crystal  space group  functional  result
HfSnS3  Pnma, orthorhombic  r²SCAN+rVV10  m_e* along b 0.25 m0; effective electron mass in the c direction 5.0 m0; electron effective mass along a 9.1 m0
AgPSe3  C2/m, monoclinic  r²SCAN+rVV10  effective mass of electrons at an angle of 11° to the normal of the (100) plane 0.47 m0; m_e* along b 0.77 m0; conduction-band effective mass at 11° from the c axis 2.0 m0
Na3Ca2RhO6  C2/m, monoclinic  r²SCAN  electron effective mass along a 4.6 m0
BaMnCl6  C2/c, monoclinic  r²SCAN+U+rVV10  m_e* along b 1.2 m0; effective electron mass in the c direction 1.4 m0; electron effective mass along a 3.6 m0